Computed values

compound	symmetry	system	functional	orientationally averaged lattice thermal conductivity κ$_{lat}$ with grain-boundary scattering (d = 20 nm, T = 300 K, ML potential, BTE) [W/m-K]
BaZrTe$_3$	Pnma	temperature: 300, grain: 20	Boltzmann equation in PET-MAD, on a structure that the potential relaxed and DFT didn't	0.696